r²SCAN run on Y3Pd20P6(100) slab (Fm-3m), half a layer of Pd termination above 4 Pd and P and, on the other side, half a layer of Pd termination above YPd4P4 finished: average surface energy = 1.52 J m-2, mean direction-averaged surface stress (tensile positive) = 2.0 N/m
r2SCAN+rVV10 run on La4Bi3 (I-43d), (100) surface, ending in Bi over 2 La and, on the other side, ending in 2 La over 2 Bi finished: average surface energy = 0.93 J m-2, mean direction-averaged surface stress (tensile positive) = 0.2 N/m
r²SCAN run on Y3Cu2(010) slab (Cmmm), Y termination above Y and Cu and, on the other side, Y termination above Cu finished: average surface energy = 0.98 J m-2, mean direction-averaged surface stress (tensile positive) = 1.4 N/m
r2SCAN+rVV10 run on AgHg2BSe4(102) slab (I-4), Se termination above AgHg2BSe2 finished: average surface energy = 0.31 J m-2, mean direction-averaged surface stress (tensile positive) = 0.5 N/m
r²SCAN run on Th2Ga(110) slab (I4/mcm), 2 Th termination above Th and, on the other side, Th termination above 2 Ga finished: average surface energy = 1.37 J m-2, mean direction-averaged surface stress (tensile positive) = 1.6 N/m
r²SCAN run on Na4AuTl(001) slab (Fmmm), half a layer of Na termination above Na and, on the other side, half a layer of Na termination above Tl finished: average surface energy = 0.42 J m-2, mean direction-averaged surface stress (tensile positive) = 0.4 N/m
r2SCAN+rVV10 run on La4Se3S(110) slab (Cmmm), SeS termination above 2 La and, on the other side, 2 La termination above 2 Se finished: average surface energy = 1.41 J m-2, mean direction-averaged surface stress (tensile positive) = -0.2 N/m
r²SCAN run on V3GeC(001) slab (Cmcm), V termination above C and, on the other side, VGe termination above V finished: average surface energy = 2.48 J m-2, mean direction-averaged surface stress (tensile positive) = 3.7 N/m
r²SCAN run on Ni4FeS4(001) slab (I-42m), 1.5 Ni (out of 2 Ni) termination above 2 S and, on the other side, 0.5 Ni (out of 2 Ni) termination above 2 S finished: average surface energy = 0.90 J m-2, mean direction-averaged surface stress (tensile positive) = 0.0 N/m
r²SCAN run on La5Ru19P12(21-30) slab (P-62m), RuP termination above LaRuP and, on the other side, LaRu termination above LaP finished: average surface energy = 1.87 J m-2, mean direction-averaged surface stress (tensile positive) = 1.1 N/m
r²SCAN run on YMgNi4(311) slab (F-43m), Ni termination above Y and, on the other side, Mg termination above 3 Ni finished: average surface energy = 1.81 J m-2, mean direction-averaged surface stress (tensile positive) = 1.7 N/m
r²SCAN run on SrZn11 (I41/amd), (101) surface, ending in 2 Zn over Zn and, on the other side, ending in Sr over 2 Zn finished: average surface energy = 1.13 J m-2, mean direction-averaged surface stress (tensile positive) = 1.1 N/m
r²SCAN run on Y5Sn3(0001) slab (P6_3/mcm), Y3Sn3 termination above 2 Y and, on the other side, 2 Y termination above Y3Sn3 finished: average surface energy = 1.07 J m-2, mean direction-averaged surface stress (tensile positive) = 0.5 N/m
r2SCAN+rVV10 run on C24H18CuN2O8(101) slab (P-1), NH (out of C5O2NH4) termination above C (out of C3OH), H (out of OH2) and C and, on the other side, OH (out of OH2) termination above C2OH (out of C3OH), C5O2H3 (out of C5O2NH4) and Cu finished: average surface energy = 0.21 J m-2, energy of occupied surface states above the valence band maximum = 0.12 eV, lowest empty surface level below the bottom of the conduction band = 0.65 eV, mean direction-averaged surface stress (tensile positive) = 0.3 N/m
r²SCAN run on CaBe2Ge2-type YIr2Si2(001) slab, Y termination above Ir and, on the other side, Si termination above 2 Ir finished: average surface energy = 1.84 J m-2, mean direction-averaged surface stress (tensile positive) = 0.7 N/m
r²SCAN run on Nb6RhPd (Pm-3), (111) surface, ending in Pd over 3 Nb and, on the other side, ending in 3 Nb over Rh finished: average surface energy = 2.55 J m-2, mean direction-averaged surface stress (tensile positive) = 2.6 N/m
r²SCAN run on TaFe2(10-11) slab (P6_3/mmc), half a layer of Ta termination above 2 Fe and, on the other side, half a layer of Ta termination above TaFe finished: average surface energy = 2.98 J m-2, mean direction-averaged surface stress (tensile positive) = 1.8 N/m
r²SCAN run on Mg2PtZn3(10-11) slab (R-3m), Mg termination above Zn and, on the other side, PtZn2 termination above Mg finished: average surface energy = 1.28 J m-2, mean direction-averaged surface stress (tensile positive) = 1.3 N/m
r²SCAN run on antiperovskite Mn3IrN(100) slab (Pm-3m), MnIr termination above Mn2N and, on the other side, Mn2N termination above MnIr finished: average surface energy = 1.72 J m-2, mean direction-averaged surface stress (tensile positive) = 1.8 N/m
r²SCAN run on CoNb4S8(10-11) slab (P6_3/mmc), half a layer of S termination above Co, 2 S, 2 S and 4 Nb and, on the other side, half a layer of S termination above 2 S and 4 Nb finished: average surface energy = 1.01 J m-2, mean direction-averaged surface stress (tensile positive) = 1.0 N/m
r²SCAN run on Zr3ZnIn2 (P4/mmm), (001) surface, ending in Zr over Zn and, on the other side, ending in In over Zr and In finished: average surface energy = 1.82 J m-2, mean direction-averaged surface stress (tensile positive) = 1.1 N/m
r²SCAN run on CaYRh2Ga(101) slab (Imm2), half a layer of Ga termination above Y and, on the other side, half a layer of Ga termination above Ca finished: average surface energy = 1.33 J m-2, mean direction-averaged surface stress (tensile positive) = 2.0 N/m
r²SCAN run on MnCu3(110) slab (Pm-3m), MnCu termination above 2 Cu and, on the other side, 2 Cu termination above MnCu finished: average surface energy = 1.71 J m-2, mean direction-averaged surface stress (tensile positive) = 1.4 N/m
r²SCAN run on MnCoGa2 (P4/mmm), (100) surface, ending in Co (out of MnCo) over 2 Ga and, on the other side, ending in Mn (out of MnCo) over 2 Ga finished: average surface energy = 1.71 J m-2, mean direction-averaged surface stress (tensile positive) = 0.8 N/m
r²SCAN run on Cu2InSeS2 (Cc), (110) surface, ending in Cu over S and Cu and, on the other side, ending in S over CuSe finished: average surface energy = 0.49 J m-2, mean direction-averaged surface stress (tensile positive) = 0.0 N/m
r²SCAN run on La5Ge3(0001) slab (P6_3/mcm), 2 La termination above La3Ge3 and, on the other side, La3Ge3 termination above 2 La finished: average surface energy = 0.78 J m-2, mean direction-averaged surface stress (tensile positive) = 0.5 N/m
r²SCAN run on Y2ScIrGa3Ge2(011) slab (Amm2), Sc termination above Ge and, on the other side, Y termination above Ge finished: average surface energy = 1.13 J m-2, mean direction-averaged surface stress (tensile positive) = 0.9 N/m
r2SCAN+rVV10 run on HgGa4Sb4Te(01-120) slab (R3m), HgGa4Sb4Te termination above HgGa4Sb4Te finished: average surface energy = 0.59 J m-2, mean direction-averaged surface stress (tensile positive) = 0.3 N/m
r²SCAN run on YScAu6(100) slab (Pmm2), ScAu3 termination above YAu3 and, on the other side, YAu3 termination above ScAu3 finished: average surface energy = 1.10 J m-2, mean direction-averaged surface stress (tensile positive) = 1.9 N/m
r2SCAN+rVV10 run on Sr14Sn3As12 (R3), (10-11) surface, ending in Sr over As finished: average surface energy = 0.79 J m-2, mean direction-averaged surface stress (tensile positive) = 0.4 N/m
r²SCAN run on Cu2HgSnSe3S (Cm), (110) surface, ending in half a plane of Se over Cu and, on the other side, ending in half a plane of Se over Hg finished: average surface energy = 0.48 J m-2, mean direction-averaged surface stress (tensile positive) = 0.2 N/m
r²SCAN run on PtTi4S8(001) slab (C2/m), 2 S termination above 2 Ti and, on the other side, 2 S termination above PtTi2 finished: average surface energy = 0.56 J m-2, mean direction-averaged surface stress (tensile positive) = 0.9 N/m